Formula & Symmetry & Case & Method & Remark & Result & experiment \\
\hline
monoclinic Mo2ZnO7 & #4 & valence-band holes & HSE06+SOC & The holes are so heavy that they may hop rather than move in bands, which the calculation assumes & Seebeck coefficient at 300 K and a carrier concentration of 1e+18 cm⁻³ 726 μV K⁻¹; Seebeck coefficient at 300 K and a carrier concentration of 1e+19 cm⁻³ 528 μV K⁻¹; Seebeck coefficient at 300 K and a carrier concentration of 1e+20 cm⁻³ 330 μV K⁻¹; Seebeck coefficient at 300 K and a carrier concentration of 1e+21 cm⁻³ 138 μV K⁻¹ & - \\
monoclinic MnNi3Na6Sb2O12 & #3 & - & r²SCAN+U & - & site-resolved magnetic moment (Mn) 4.25 μ_B & - \\
tetragonal Ca2LiPO & #123 & - & PBEsol & - & mean atomic volume 17 Å3/atom & - \\
Cd4HgSe5 & I4/mmm & - & GAM & - & density of states within about 0.2 eV of the Fermi energy 0.399 states/eV per atom & - \\
monoclinic C15H14BrN2O3V & #7 & - & r²SCAN+rVV10 & - & occupation n_2p per N atom 3.7; centre of gravity of the occupied N 2p states with respect to the top of the valence band -5.11 eV; occupation n_1s per H atom 0.7; centre of gravity of the occupied H 1s states with respect to the top of the valence band -5.74 eV; occupation n_3d per V atom 3.0; centre of gravity of the occupied V 3d states with respect to the top of the valence band -3.10 eV & - \\
Ga8As7N & F-43m & - & r²SCAN+SOC & The undoped crystal's own electrons and holes change the coefficient by 10 μV/K or more up to 10²⁰ per cm³ at 300 K, up to 10²⁰ at 600 K and up to 10²⁰ at 900 K, and the second set's often at heavier doping and lower temperature too. Those values, of which some even have their sign reversed, hang on the overlap, and on giving electrons and holes the same relaxation time. r2SCAN can close a real gap. HSE06 gives these bands no gap & intrinsic Seebeck coefficient at 300 K -38 μV K⁻¹; intrinsic Seebeck coefficient at 600 K -9 μV K⁻¹; intrinsic Seebeck coefficient at 900 K 6 μV K⁻¹ & - \\
monoclinic RhCoTi2As2 & #6 & - & r²SCAN & - & E above hull 17 meV atom⁻¹; E_coh per atom 5.13 eV atom⁻¹; calculated density 7.24 g/cm³ & - \\
tetragonal Sn2HgMgP4 & #82 & +1.6% [001] uniaxial strain, lateral dimensions fixed & HSE06 & - & nearest-neighbor distance averaged over all atoms 2.539 Å; minimum distance from Hg to its nearest neighbors 2.586 Å; longest Hg bond length in the first coordination shell 2.586 Å & - \\
BaAgCuCl5 & C2/c & - & r²SCAN+U+rVV10 & - & shortest Cu–Cl bond length 2.26 Å; shortest Ag–Cl bond length 2.45 Å; shortest Ba–Cl bond length 3.12 Å & - \\
(10-10) hexagonal Ho5Sb3 surface & #193 & top layer Sb, then Ho & r²SCAN+rVV10 & - & E_vac − E_F 3.9 eV & - \\
In2UO6 & P321 & (10-10) surface & r²SCAN & - & E_surf 1.1 J/m2 & - \\
FeZn5 & R32 & - & SevenNet-l3i5 (machine-learned potential) & not the ground state & lowest ω_opt(Γ) (< 0 if imaginary) 85.93 cm⁻¹ & - \\
SrSi(AsO4)2 & C2/m & - & r²SCAN & - & mean Bader charge on strontium atoms 1.72 e; mean Bader charge on silicon atoms 3.36 e; mean Bader charge on arsenic atoms 2.87 e; mean Bader charge on oxygen atoms -1.35 e & - \\
cubic WN2 & #227 & - & r²SCAN+rVV10 & - & calculated density 4.59 g/cm³; energy above the lowest-energy combination of other phases 275 meV atom⁻¹; E_coh per atom 6.25 eV atom⁻¹ & WN2 (hexagonal): density = 7700 kg/m³, or 7.7 g/cm³ \\
LaNi3Cu & Imma & - & r²SCAN & - & heat of formation -0.2 eV atom⁻¹ & - \\
orthorhombic CuSO4 & #62 & - & RPBE & it relaxed far from the starting structure & calculated smallest direct band-gap energy E_g,dir 0.67 eV & - \\
ZrTaCr & Imma & - & r²SCAN & - & heat of formation 0.1 eV atom⁻¹ & - \\
Cs2CuAuH6 & I4/mmm & - & r²SCAN & - & E above hull 51 meV atom⁻¹; E_coh per atom 2.43 eV atom⁻¹; calculated density 4.93 g/cm³; formation energy per atom including spin-orbit coupling -0.172 eV atom⁻¹ & - \\
ThZn4 & I4/mmm & (001) surface, ending in Th over Zn & r²SCAN & - & E_vac − E_F 2.8 eV & - \\
orthorhombic InMg2 & #59 & - & r²SCAN & - & real part ε_1 of the complex permittivity for 633 nm light -34; ε_2 at 633 nm 33 & - \\
monoclinic AlGaBaO4 & #5 & - & r²SCAN & - & ferroelectric switching barrier (upper bound) 239 meV atom⁻¹; potential-well depth of the polar phase (upper limit) 142 meV atom⁻¹; upper limit of the intrinsic coercive field 402 MV/cm; nonpolar reference energy per atom above the polar state 142 meV atom⁻¹ & - \\
triclinic BaCo2As2O8 & #2 & - & r²SCAN+U & - & average electron effective mass 0.45 m_0 & - \\
Sb2O3 & P21/c & -3.6% biaxial strain in the (010) plane & rVV10 & - & unit cell dimension a 5.472 Å; b 9.071 Å; length of lattice vector c 7.313 Å; calculated density 5.856 g/cm³; nearest-neighbor distance averaged over all atoms 2.047 Å; minimum distance from O to its nearest neighbors 2.034 Å & unstrained Sb2O3 (phase not stated): density = 5.67 g/cm³ (powder, white pigment, printed as relative density) \\
rhombohedral BiSbTe3 & #160 & F incorporated on the Te sublattice, 3a site (0, 0, 0.39), most favorable growth conditions for the defect & r²SCAN+rVV10 with HSE06 band edges & further charges may be stable & E_f(q = +1, E_F = E_VBM) 0.77 eV; E_f(q = -1, E_F = E_VBM) 1.95 eV & - \\
CaPd4Sb2 & P42/mnm & - & r²SCAN & - & shortest Pd–Sb bond length 2.66 Å; shortest Ca–Sb bond length 3.20 Å & - \\
orthorhombic AgPtRu2 & #47 & - & LDA & - & mean atomic volume 14 Å3/atom & - \\
orthorhombic Ta2ZnO6 & #60 & - & r²SCAN & - & average linear thermal expansion coefficient at 1000 K 7.6 ppm/°C; average linear thermal expansion coefficient at 1300 K 7.7 ppm/°C & - \\
monoclinic Zr2HfNp3N6 & #12 & - & r²SCAN & - & density of states at the Fermi level 0.43 per eV per atom & - \\
a-SiO2 covered by La3Mo & - & - & r²SCAN with HSE06 band edges & a learned potential made the glass; doubtful & hole injection barrier 6.037 eV & - \\
rhombohedral Bi6AuPd & #148 & - & r²SCAN+rVV10 & - & σ_abs/V for a small spherical nanoparticle in water at λ = 400–700 nm 10 μm²/μm³; σ_abs/V for a small spherical nanoparticle in water at λ = 700–1350 nm 2.3 μm²/μm³ & - \\
orthorhombic RhHfGe & #62 & - & r²SCAN & - & average imaginary part of the interband relative permittivity (800–2500 nm) 22 & - \\
orthorhombic ordered Ba0.25Sr0.75S & #65 & - & r²SCAN+rVV10 & - & m_e*[010] 0.45 m_0; electron effective mass along [001] 0.45 m_0; electron effective mass along a 0.46 m_0 & - \\